1. PtCuBa3O6 [#15]: r2SCAN+U Cu–O nearest-neighbor distance 2.00 Å, Pt–O nearest-neighbor distance 2.04 Å, Ba–O nearest-neighbor distance 2.60 Å
2. C16H17N3O3 [#2]: r2SCAN+rVV10 effective mass of electrons along the crystallographic a axis 3.5 m_e